Calculations on orthorhombic AlGaN2(010) [wurtzite (10-10)] covered by orthorhombic Al4CO4(110) with r2SCAN+rVV10 with HSE06 band edges yield a valence-band edge of Al4CO4 above that of AlGaN2 of 0.56 eV and a conduction-band edge of Al4CO4 above that of AlGaN2 of 1.38 eV.
With DD-r2SCANH, we obtain for Cd2Zn3S2Te3 (R3m, rhombohedral) a computed bandgap of 1.24 eV.
Calculations on Ba3Ir4Ge16 (I4/mmm) with r²SCAN yield a single-crystal elastic constant C11 of 140 GPa, a single-crystal elastic constant C12 of 73.8 GPa, a single-crystal elastic constant C13 of 72.5 GPa, a single-crystal elastic constant C33 of 120 GPa, a single-crystal elastic constant C44 of 24.0 GPa and a single-crystal elastic constant C66 of 47.3 GPa.
With DD-r2SCANH with spin-orbit coupling, we obtain for Li2Ga2SiS6 (Fdd2) a computed bandgap of 5.00 eV.
With r²SCAN, we obtain for the (10-14) surface plane of Ba3Mn2IrO9 (R-3m, rhombohedral) (terminated by a half layer of O, with Mn2O2 beneath and, on the other side, terminated by a half layer of O, with Ba beneath) an averaged surface energy E_surf of 0.94 J m⁻² and a mean tensile surface stress averaged over in-plane directions of 0.8 N/m.
With r²SCAN, we obtain for Co2Sb3Te (Pm, monoclinic) a real part ε1 of the complex permittivity for 633 nm light of 18 and an absorptive part ε2 of the complex permittivity for 633 nm light of 22.
Calculations on Ti3RuPd4 (P4/mmm) with r²SCAN yield an unscreened intraband plasma energy of 3.68 eV, a lowest unscreened intraband plasma energy over electric-field directions of 2.59 eV, a lowest plasmon energy of 10.13 eV, an opaque-surface solar absorptance α_sol of 47 %, a daylight transmittance of a 10 nm film of 17 % and a spectral width of the hyperbolic regime of 0.00 eV.
Calculations on (N2H6)(HPO3F)2 (C2/c, monoclinic) with HSE yield a computed bandgap of 7.72 eV.